crystal & symmetry & system & experiment & functional & VBM depth below vacuum [eV] \\
\hline
Sr$_{3}$AlO$_{4}$F(101) surface & I4/mcm & terminated by half a layer of O$_{2}$F, with Sr, O, SrAl, O, Sr, O$_{2}$F and Sr beneath, from the bulk band edges & - & HSE06 & 5.98 \\
C$_{2}$H$_{3}$KS$_{3}$(001) surface & P2$_{1}$/c & S-terminated, with H beneath, from the bulk band edges & - & HSE06 & 6.00 \\
NaO2Cl & C2/c & (001) surface, 11.4 Å film & - & PBEsol & 4.99 \\
orthorhombic barium plutonate(010) surface & - & BaO-terminated, with O beneath, from the bulk band edges & - & HSE06 & 3.37 \\
LaPaO4 & R-3m & (01-12) surface & - & PBEsol & 6.05 \\
10H-silicon carbide(10$\bar{1}$0) surface & P3m1 & terminated by Si$_{2}$C$_{2}$ (out of Si$_{3}$C$_{3}$), with Si$_{4}$C$_{4}$ beneath, from the bulk band edges & SiC (cubic, F-43m): surface ionisation energy = 7 eV (photoemission threshold) & r²SCAN & 5.85 \\
Ta$_{4}$Rh$_{5}$Sb$_{5}$(312) surface & I$\bar{4}$ & Rh-terminated, with Ta$_{4}$Rh$_{3}$Sb$_{4}$ beneath, from the bulk band edges & - & HSE06 & 4.96 \\
Y3CuSiS7 & P63 & (10-10) surface, ending in S over S and Y, from the bulk band edges & - & r²SCAN & 5.84 \\
Ba$_{3}$PtS$_{2}$(010) surface & Immm & Ba$_{3}$PtS$_{2}$-terminated, with Ba$_{3}$PtS$_{2}$ beneath, from the bulk band edges & - & r²SCAN+rVV10 & 4.44 \\
CaSn$_{2}$S$_{3}$(110) surface & I4/mmm & slab thickness = 5.7 Å & - & rev-vdW-DF2 & 4.47 \\
TiSn$_{4}$O$_{10}$(112) surface & P$\bar{1}$ & - & - & r²SCAN & 7.61 \\
vanadium monoxide(101) surface & Pmmn & - & - & r²SCAN+U+rVV10 & 2.18 \\
BaNb$_{8}$O$_{14}$(110) surface & Pbam & terminated by half a layer of Ba$_{2}$O$_{2}$, with Nb beneath, from the bulk band edges & - & HSE06 & 3.95 \\
Ge$_{2}$Si$_{3}$(100) surface & C2/c & d$_{slab}$ = 8.7 Å, hydrogen termination & - & r²SCAN & 5.17 \\
elpasolite K$_{2}$LiInF$_{6}$(100) surface & - & - & - & r²SCAN & 7.38 \\
Ba$_{3}$CaPdO$_{6}$(10$\bar{1}$1) surface & R$\bar{3}$c & O-terminated, with BaCa beneath, from the bulk band edges & - & HSE06 & 4.39 \\
CuTi$_{2}$O$_{5}$(100) surface & C2/c & CuO-terminated, with O beneath, from the bulk band edges & - & r²SCAN & 6.00 \\
LuHfF$_{7}$(100) surface & P2$_{1}$/c & - & - & r²SCAN & 10.33 \\
Ag3PO4 & P-43n & (211) surface, ending in O over Ag, from the bulk band edges & - & HSE06 & 7.31 \\
BiCuPdS$_{3}$(100) surface & P2$_{1}$2$_{1}$2$_{1}$ & Bi-terminated, with Cu, half a layer of S, Bi, 2 Pd, Cu and 6 S beneath, from the bulk band edges & - & r²SCAN & 3.69 \\
In$_{3}$AlP$_{4}$(100) surface & P$\bar{4}$3m & terminated by half a layer of In, with 2 P beneath, from the bulk band edges & - & r²SCAN & 5.04 \\
rubidium tetrafluoroborate(100) surface & Pnma & Rb-terminated, with F beneath, from the bulk band edges & - & r²SCAN & 8.43 \\
C$_{10}$H$_{14}$N$_{2}$O$_{8}$P$_{2}$Zn$_{2}$(10$\bar{2}$) surface & P2$_{1}$/c & terminated by H (out of ZnH), with C (out of CPO), N, H, C and H beneath, from the bulk band edges & - & HSE06 & 7.51 \\
Ag$_{3}$VSe$_{2}$S$_{2}$(010) surface & Cmm2 & terminated by half a layer of Ag, with S beneath, from the bulk band edges & - & r²SCAN+rVV10 & 6.37 \\